First-principles data

intermetallic CoNi$_{2}$Pt (Pmm2) | r²SCAN | states at Fermi level with spin-orbit coupling: 1.03 per eV per atom | cohesive energy with spin-orbit coupling: 4.78 eV/atom
Eu2RhSbO7 (Imma) | r²SCAN | states at Fermi level with spin-orbit coupling: 0.61 per eV per atom
scandium rhodium antimonide (Sc$_{3}$Rh$_{4}$Sb) (R$\bar{3}$m) | r²SCAN | states at Fermi level with spin-orbit coupling: 0.66 per eV per atom
nickel platinum telluride (Ni$_{2}$PtTe$_{6}$) (C2/m) | r2SCAN+rVV10 | states at Fermi level with spin-orbit coupling: 0.49 per eV per atom
Ta5Ni4P4 (I4/m) | r²SCAN | states at Fermi level with spin-orbit coupling: 0.37 per eV per atom | cohesive energy with spin-orbit coupling: 6.18 eV/atom
lanthanum platinum zinc germanide (La$_{3}$Pt$_{2}$Zn$_{2}$Ge$_{4}$) (Immm) | r²SCAN | states at Fermi level with spin-orbit coupling: 0.36 per eV per atom
intermetallic LaYAgAu (Amm2) | r²SCAN | states at Fermi level with spin-orbit coupling: 0.71 per eV per atom
intermetallic In$_{2}$GaSn (Fm$\bar{3}$m) | r²SCAN | states at Fermi level with spin-orbit coupling: 0.44 per eV per atom
Tl2BaMoBr8 (P2/m) | r2SCAN+U+rVV10 | states at Fermi level with spin-orbit coupling: 0.27 per eV per atom
palladium tin telluride (PdSnTe$_{4}$) (P2/m) | r2SCAN+rVV10 | states at Fermi level with spin-orbit coupling: 0.44 per eV per atom
niobium tin hydride (Nb$_{3}$SnH$_{2}$) (Ama2) | r²SCAN | states at Fermi level with spin-orbit coupling: 0.32 per eV per atom
intermetallic Mg$_{2}$PtBi (P4/mmm) | r²SCAN | states at Fermi level with spin-orbit coupling: 0.43 per eV per atom
Yb$_{4}$O$_{4}$Se$_{3}$ (C2/m) | r²SCAN | states at Fermi level with spin-orbit coupling: 1.08 per eV per atom
bismuth zirconium iridium oxide (BiZrIrO$_{6}$) (P$\bar{3}$1c) | r²SCAN | states at Fermi level with spin-orbit coupling: 0.18 per eV per atom
intermetallic HfCoNiIn (F$\bar{4}$3m) | r²SCAN | states at Fermi level with spin-orbit coupling: 0.25 per eV per atom
intermetallic Ti$_{2}$Co$_{2}$Sn (Cmmm) | r²SCAN | states at Fermi level with spin-orbit coupling: 0.59 per eV per atom
GaHf$_{4}$C$_{2}$Se (P$\bar{6}$m2) | r²SCAN | states at Fermi level with spin-orbit coupling: 0.18 per eV per atom
scandium zirconium rhodium telluride (Sc$_{3}$Zr$_{3}$RhTe$_{2}$) (P$\bar{6}$2m) | r²SCAN | states at Fermi level with spin-orbit coupling: 0.83 per eV per atom
titanium vanadium telluride (Ti$_{6}$VTe$_{2}$) (P$\bar{6}$2m) | r²SCAN | states at Fermi level with spin-orbit coupling: 0.60 per eV per atom
La$_{4}$Sr$_{2}$Sb$_{3}$O$_{2}$ (I4/mmm) | r2SCAN+rVV10 | states at Fermi level with spin-orbit coupling: 0.25 per eV per atom
lanthanum gold carbide (La$_{3}$AuC) (C2/m) | r²SCAN | states at Fermi level with spin-orbit coupling: 0.55 per eV per atom
intermetallic NiRh$_{3}$Pt$_{12}$ (P4/mmm) | r²SCAN | states at Fermi level with spin-orbit coupling: 1.27 per eV per atom | cohesive energy with spin-orbit coupling: 5.17 eV/atom
intermetallic Ba$_{2}$Au$_{3}$Al$_{5}$ (Ibam) | r²SCAN | states at Fermi level with spin-orbit coupling: 0.49 per eV per atom
Zr$_{5}$Si$_{3}$Sb (P6$_{3}$/mcm) | r²SCAN | states at Fermi level with spin-orbit coupling: 0.34 per eV per atom
intermetallic Y$_{2}$Ag$_{3}$Au (P4mm) | r²SCAN | states at Fermi level with spin-orbit coupling: 0.36 per eV per atom
intermetallic La$_{2}$Rh$_{2}$Au (P4/mbm) | r²SCAN | states at Fermi level with spin-orbit coupling: 0.62 per eV per atom
hafnium palladium telluride (HfPd$_{6}$Te) (P4/mmm) | r²SCAN | states at Fermi level with spin-orbit coupling: 0.54 per eV per atom
hafnium tungsten antimonide (Hf$_{6}$WSb$_{2}$) (P$\bar{6}$2m) | r²SCAN | states at Fermi level with spin-orbit coupling: 0.62 per eV per atom
intermetallic NbCoAuZn (P4mm) | r²SCAN | states at Fermi level with spin-orbit coupling: 0.40 per eV per atom
intermetallic HfIr$_{4}$Sn$_{6}$ (I$\bar{4}$2m) | r²SCAN | states at Fermi level with spin-orbit coupling: 0.33 per eV per atom
In3Te4 (R-3m) | r2SCAN+rVV10 | states at Fermi level with spin-orbit coupling: 0.18 per eV per atom
W2TeSe2S (P3m1) | r2SCAN+rVV10 | states at Fermi level with spin-orbit coupling: 0.03 per eV per atom